Simulation summary

crystal  space group  method  E_hull [meV/atom]  crystal binding energy relative to isolated atoms [eV atom⁻¹]  density of states at the Fermi level [per eV per atom]  unenhanced Sommerfeld coefficient γ [mJ/(mol K²)]  density [g/cc]
Pd6MnAs  #123  r²SCAN  105  4.13  0.59  11.04  10.66